First-principles data

copper (Cu) (space group Fm-3m), under biaxial strain of -2.4% in the (001) plane
functional: MACE-MPA-0 (machine-learned potential)
energy relative to the unstrained cell: 5.386 meV/atom
mean in-plane stress, positive in tension: -3.280 GPa

rock-salt magnesium selenide (space group Fm-3m), applied [110]–[001] shear of +3.6%
functional: DFT (LDA)
energy relative to the unstrained cell: 3.629 meV/atom
shear stress: 1.647 GPa

TiSiC2 (space group R3m), under biaxial strain of +2% in the (0001) plane
functional: PET-MAD-S 1.6+D3(BJ) (machine-learned potential)
energy relative to the unstrained cell: 11.39 meV/atom
mean in-plane stress, positive in tension: 7.626 GPa

body-centered cubic molybdenum, +2.4% [111] uniaxial strain
functional: PET-OMAD-S (machine-learned potential)
energy relative to the unstrained cell: 5.230 meV/atom
uniaxial stress, positive in tension: 4.360 GPa

2H-LiNbS2, -1.5% [0001] uniaxial strain
functional: PET-MAD-S 1.6 (machine-learned potential)
energy relative to the unstrained cell: 1.445 meV/atom
uniaxial stress, positive in tension: -1.983 GPa

wurtzite silicon carbide, +3% equibiaxial strain in (0001), other strain components zero
functional: EDIP (force field)
energy relative to the unstrained cell: 32.47 meV/atom
mean in-plane stress, positive in tension: 16.12 GPa

stishovite (silica), -1% [110] uniaxial strain
functional: DFT-PBEsol
energy relative to the unstrained cell: 1.465 meV/atom
uniaxial stress, positive in tension: -5.862 GPa

rock-salt lead selenide (space group Fm-3m), under biaxial strain of -0.5% in the (111) plane
functional: SCAN
energy relative to the unstrained cell: 0.382 meV/atom
mean in-plane stress, positive in tension: -0.389 GPa

SnSi3 (space group P3m1), +2% equibiaxial strain in (0001), other strain components zero
functional: PET-MAD-S 1.6 (machine-learned potential)
energy relative to the unstrained cell: 9.871 meV/atom
mean in-plane stress, positive in tension: 3.222 GPa

GeSi3 (space group Fmm2), +2% [100] uniaxial strain
functional: PET-OMat-S (machine-learned potential)
energy relative to the unstrained cell: 4.030 meV/atom
uniaxial stress, positive in tension: 2.836 GPa

wurtzite zinc oxide (space group P63mc), +1.6% equibiaxial strain in (0001), other strain components zero
functional: PET-MAD-S 1.6 (machine-learned potential)
energy relative to the unstrained cell: 6.163 meV/atom
mean in-plane stress, positive in tension: 5.076 GPa

GeSiC2 (space group P-6m2), -1% uniaxial strain along [1-100]
functional: PET-OMat-S+D3(BJ) (machine-learned potential)
energy relative to the unstrained cell: 1.275 meV/atom
uniaxial stress, positive in tension: -3.559 GPa

wurtzite boron phosphide (space group P63mc), +1% [0001] uniaxial strain
functional: GFN1-xTB (tight binding)
energy relative to the unstrained cell: 1.501 meV/atom
uniaxial stress, positive in tension: 3.974 GPa

TiNi15Al4 (space group P4/mmm), +1.5% biaxial strain in the (110) plane
functional: DFT-PBEsol
energy relative to the unstrained cell: 5.781 meV/atom
mean in-plane stress, positive in tension: 5.639 GPa

AlB2-type magnesium diboride (space group P6/mmm), under biaxial strain of -2.4% in the (11-20) plane
functional: PET-OMat-S (machine-learned potential)
energy relative to the unstrained cell: 14.85 meV/atom
mean in-plane stress, positive in tension: -10.38 GPa